DFT results

Within LAK, B6P3AsSb2 in P3m1 is found to have a formation energy per atom of 0.01 eV/atom.